Computed values

Formula  Symmetry  Functional  Remark  Net magnetic moment [μB per formula unit]
Cr2MoCo  Fm-3m  r2SCAN meta-GGA  doubtful; another spin order may be lower  3.34
RbIn4IBr4  P4  r²SCAN+rVV10  -  0.00
Tl3CuBr6  P2_1/c  r²SCAN+U+rVV10  -  0.00
Mn5Si3  P6_3/mcm  DFT (PBEsol)  the magnetic order is undecided  0.00
HgOS  P2_1  r²SCAN+rVV10  -  0.00
K3LiBe7F18  P-1  r2SCAN meta-GGA  -  0.00
MnFeCl6  P3_1  r²SCAN+U+rVV10  -  1.00
Tm3YO6  Pm  HSE06 hybrid DFT  4f moments left out  0.00
MoNi20Zn2B6  Imm2  r2SCAN meta-GGA  the magnetic order is undecided  0.97
Fe3S2I5  I-4  r²SCAN+U+rVV10  -  0.00
SnV4O12  C2  PBE+U  -  0.00
Ti3CdB4  P-6m2  r2SCAN meta-GGA  -  0.00
Tl2CuBrF3  Aea2  r2SCAN meta-GGA  the magnetic order is undecided  0.00
AuZn15Sn16Sb32  P-4  DFT (PBEsol)  -  0.00
Rh3Co7Ru2  P321  DFT (PBEsol)  another spin order may be lower  8.56
KZn2P2  I4/mmm  r2SCAN meta-GGA  -  0.00
Tb2Pt3Al5  Cmc2_1  r2SCAN meta-GGA  4f moments left out  0.00
Mn3FeRu2Ni3Ga3  Imm2  SCAN+rVV10  another spin order may be lower  12.34
Sc2SnTe4  C2/m  r2SCAN meta-GGA  -  0.00
CsGa5Te8  I-4m2  r²SCAN+rVV10  -  0.00
Li2Cd2Al  R-3m  r2SCAN meta-GGA  -  0.00
LaPdAuInSb  P4/nmm  r2SCAN meta-GGA  -  0.00
calcium magnesium tungstate (Ca2MgWO6)  P2_1/c  r²SCAN+rVV10  -  0.00
LaInGaH  P-6m2  r2SCAN meta-GGA  -  0.00